Computed values

## CuAu-ordered InGaP2 in P-4m2, Cr on Ga's site, in the growth that favours it most
r2SCAN with HSE06 band edges results
formation energy at the VBM for charge state +2: 1.57 eV
formation energy at the VBM for charge state +1: 0.95 eV
formation energy at the VBM for charge state 0: 1.26 eV
formation energy at the VBM for charge state -1: 2.22 eV
formation energy at the VBM for charge state -2: 4.07 eV